Simulation summary

* hexagonal Cu5FeSc6O13 (P-6m2, #187): r2SCAN+U magnetic moment 0.00 μB/formula unit
* Gd3Ga5O12 (Ia-3d): rVV10 (remark: in its own antiferromagnetic order) magnetic moment 0.00 μB/formula unit
* rhombohedral Au3BO3 (R-3c, #167): r²SCAN magnetic moment 0.00 μB/formula unit
* cubic ScTi3C4 (Pm-3m, #221): r²SCAN magnetic moment 0.00 μB/formula unit
* monoclinic TbCuS2 (P21/c, #14): r2SCAN+rVV10 (remark: 4f moments left out) magnetic moment 0.00 μB/formula unit
* orthorhombic RuS2 (Pnnm, #58): r2SCAN+rVV10 magnetic moment 0.00 μB/formula unit
* rhombohedral NiVCl6 (R3, #146): r2SCAN+U (remark: the magnetic order is undecided) magnetic moment 1.00 μB/formula unit
* monoclinic Fe7Ga3 (C2/m, #12): r²SCAN magnetic moment 17.35 μB/formula unit
* trigonal Rh2Pt7 (P-31m, #162): r²SCAN magnetic moment 4.98 μB/formula unit
* orthorhombic BaSnGe (Pnma, #62): r²SCAN magnetic moment 0.00 μB/formula unit
* cubic Zn26CrO27 (Fm-3m, #225): r2SCANh (remark: the magnetic order is undecided) magnetic moment 3.11 μB/formula unit
* tetragonal BaZnSb2O5 (I-4c2, #120): r²SCAN magnetic moment 0.00 μB/formula unit